When Cr(110) on Ta3N5(011) (pseudobrookite structure) is calculated with r2SCAN+rVV10, the metal–substrate distance is 0.95 Å. We ran r2SCAN+rVV10 on titanium (0001) on tungsten carbide-structured tantalum nitride (10−10) and found that its metal–substrate distance is 1.63 Å. We ran r2SCAN+rVV10 on gold (001) on tantalum pentoxide (110) and found that its metal–substrate distance is 2.25 Å. We ran r2SCAN+rVV10 on nickel (001) on aluminum nitride (10−10) and found that its metal–substrate distance is 1.93 Å. When copper (111) on lithium gallate (100) is calculated with r2SCAN+rVV10, the metal–substrate distance is 2.04 Å. When antimony (0001) on aluminum nitride (10−10) is calculated with r2SCAN+rVV10, the metal–substrate distance is 2.37 Å. When scandium trialuminide (111) on hafnium carbide (110) is calculated with r2SCAN+rVV10, the metal–substrate distance is 2.08 Å. When CuAu (101) on lithium tantalate (11−20) is calculated with r2SCAN+rVV10, the metal–substrate distance is 1.92 Å. When iridium (111) on baddeleyite-structured hafnium oxide (−111) is calculated with r2SCAN+rVV10, the metal–substrate distance is 1.91 Å. When platinum (001) on tetragonal zirconia-structured zirconia (001) is calculated with r2SCAN+rVV10, the metal–substrate distance is 1.81 Å. We ran r2SCAN+rVV10 on gold (111) on Sn-terminated calcium stannate (010) and found that its metal–substrate distance is 2.21 Å. When rhodium (111) on ceria (110) is calculated with r2SCAN+rVV10, the metal–substrate distance is 2.06 Å. When platinum (001) on Li-terminated lithium aluminate (101) is calculated with r2SCAN+rVV10, the metal–substrate distance is 1.83 Å. We ran r2SCAN+rVV10 on titanium nitride (001) on molybdenum dioxide (010) and found that its metal–substrate distance is 1.99 Å.